Calculated properties

## AlYOx glass (Al:Y = 84:16)
DFT-r2SCAN results
remark: a learned potential made the glass
static dielectric constant: 9.913

## amorphous Ge23Sb23Te54
DFT-r2SCAN results
remark: a learned potential made the glass
static dielectric constant: 42.732

## amorphous Al58B25La17 oxynitride with 38% N
DFT-r2SCAN results
remark: a learned potential made the glass
static dielectric constant: 11.388

## Se0.75Ge0.16Sb0.09 glass
DFT-r2SCAN results
remark: a learned potential made the glass
static dielectric constant: 10.9

## Si0.87Sr0.13Ox glass
DFT-r2SCAN results
remark: a learned potential made the glass
static dielectric constant: 5.280

## amorphous In53Ga27Zn20 oxide
DFT-r2SCAN results
remark: a learned potential made the glass
static dielectric constant: 14.835

## niobium-oxygen glass (28.6 at.% Nb and 71.4 at.% O)
DFT-r2SCAN results
remark: a learned potential made the glass
static dielectric constant: 28.46
electronic dielectric constant: 4.97

## La0.75Y0.13Al0.12Ox glass
DFT-r2SCAN results
remark: a learned potential made the glass
static dielectric constant: 22.368